DFT results

r²SCAN+rVV10 gives Hf2N3Sc [P-3m1] a bulk elastic modulus of 261 GPa.
r²SCAN+U+rVV10 predicts that PuTiBr6 [C2/m] has a net spin moment of 0.8 μB per atom.